DFT results

1. SrBe4SnO7 in F-43m: r2SCAN+rVV10 unit cell volume 474.8 Å³, number of formula units Z 4
2. Al4CuRu2 in #166: r2SCAN meta-GGA unit cell volume (hexagonal axes) 298.0 Å³, number of formula units Z 3
3. VAu3 in P4/mmm: HSE06 hybrid DFT (remark: not the ground state; doubtful) unit cell volume 65.41 Å³, number of formula units Z 1
4. NiAs-type aluminium arsenide in #194: GFN1-xTB (tight binding) (remark: doubtful: it relaxed to a cell whose proportions differ from the given one's by over 8%) unit cell volume 66.96 Å³, number of atoms in the cell 4
5. Be3CoMo2 in #194: r2SCAN meta-GGA unit cell volume (12 atoms) 128.8 Å³
6. Mn2SiSe4 in #121: DFT-LDA unit cell volume 323.2 Å³, number of formula units Z 2
7. NaCl-type cadmium(II) selenide: PET-MAD-S 1.6 (machine-learned potential) unit cell volume 183.4 Å³, number of formula units Z 4
8. HfCu2Cs2S4 in #12: r2SCAN meta-GGA unit cell volume (18 atoms) 418.9 Å³
9. CdBeGe2As4 in #82: PET-MAD-S 1.6 (machine-learned potential) unit cell volume 360.3 Å³, number of atoms in the cell 16
10. Hg2Ba13Te13 in #139: r2SCAN+rVV10 unit cell volume (56 atoms) 2348 Å³
11. InIrFeTi in #216: HSE06 hybrid DFT unit cell volume 235.2 Å³, number of atoms in the cell 16, volume per atom 14.70 Å³
12. orthorhombic SnTi3: r2SCAN+rVV10 unit cell volume (Z = 4) 282.4 Å³
13. Cd4TeS3 in R3m: r2SCAN meta-GGA unit cell volume (hexagonal axes) 663.1 Å³, number of formula units Z 3
14. Cu2LuMg in #38: DFT (PBEsol) unit cell volume (Z = 2) 143.3 Å³
15. Mn7RbGe2 in #63: r2SCAN meta-GGA unit cell volume 822.0 Å³, number of formula units Z 4, volume per atom 20.55 Å³
16. CdZn3S2Se2 in P3m1: WC unit cell volume 176.2 Å³, number of formula units Z 1
17. Sr2MgMn2As2O2 in I4/mmm: r2SCAN meta-GGA unit cell volume 318.6 Å³, number of formula units Z 2
18. Sn3P4 in #166: PET-MAD-S 1.6 (machine-learned potential) unit cell volume (hexagonal axes) 509.0 Å³, number of formula units Z 3
19. AlAsO4 (aluminum orthoarsenate) in #4: HSE06 hybrid DFT unit cell volume (12 atoms) 204.7 Å³
20. AuBiTe in #15: r2SCAN+rVV10 unit cell volume 684.7 Å³, number of formula units Z 8
21. Cd3SeTe2 in #44: PET-MAD-S 1.6 (machine-learned potential) unit cell volume 396.3 Å³, number of formula units Z 2
22. NaLiAu4 in F-43m: r2SCAN meta-GGA unit cell volume 470.6 Å³, number of atoms in the cell 24, volume per atom 19.61 Å³
23. Li6SiWSe8 in #111: PET-OMAD-S (machine-learned potential) unit cell volume (Z = 1) 469.0 Å³
24. Ag2SiSe3 in #36: PET-OMat-S (machine-learned potential) unit cell volume 611.9 Å³, number of formula units Z 4
25. ZrAuCd in P63/mmc: r2SCAN meta-GGA unit cell volume (6 atoms) 119.1 Å³, volume per atom 19.85 Å³
26. PtS2F2 in C2/m: rev-vdW-DF2 unit cell volume (10 atoms) 193.4 Å³
27. RuCuBa4O8 in #12: r2SCAN meta-GGA unit cell volume 430.9 Å³, number of formula units Z 2
28. GdMg2Cu9 in P63/mmc: r2SCAN meta-GGA unit cell volume (24 atoms) 343.7 Å³
29. Ag3TaSSe3 in R3m: r2SCAN+D3(BJ)-ATM unit cell volume (hexagonal axes, Z = 3) 690.5 Å³
30. CuInS2 (copper indium disulfide) in #31: DFT (PBE) unit cell volume (8 atoms) 176.0 Å³, volume per atom 22.00 Å³
31. BaPbPCl in Pmm2: BEEF-vdW unit cell volume 133.9 Å³, number of formula units Z 1
32. C22H15Cl2O6P in #1: SevenNet-0+D3(BJ) (machine-learned potential) unit cell volume 513.9 Å³, number of formula units Z 1, volume per atom 11.17 Å³